Simulation summary

C54 TiSi2 (Fddd), compare: structure
functional: BEEF-vdW against the same structure
BEEF-vdW energy difference, this structure minus the lower one in its trial report: 8 meV per atom